Simulation summary

Crystal  Symmetry  Functional  Remark  V/N [A^3/atom]
Zr2OsCo  #166  SevenNet-0 (machine-learned potential)  not the ground state  17.3